First-principles data

Calculations on YRhSn (P-62m) with DFT-r2SCAN yield a ρ<sub>calc</sub> of 8.21 g/cm3, an energy relative to the most stable decomposition products of -52 meV atom⁻¹, an atomization energy per atom of 5.23 eV per atom and a total DOS at the Fermi energy of 0.59 per eV per atom. Calculations on nickel hydrazinium sulfate (P-1) with r2SCAN+U+rVV10 yield a ρ<sub>calc</sub> of 2.54 g/cm3. With DFT-r2SCAN, we obtain for Cu4GeO4 (I41/a) a ρ<sub>calc</sub> of 5.27 g/cm3, an energy relative to the most stable decomposition products of 130 meV atom⁻¹ and an atomization energy per atom of 4.24 eV per atom. With r2SCAN+rVV10, we obtain for cesium uranate (I4/mmm) a ρ<sub>calc</sub> of 6.65 g/cm3, an energy relative to the most stable decomposition products of -107 meV atom⁻¹ and an atomization energy per atom of 5.59 eV per atom. Experiment gives it a density of 6.59 g/cm³ (ceramic, 298 K, theoretical density from X-ray lattice parameters, spark plasma sintered sample, powder XRD).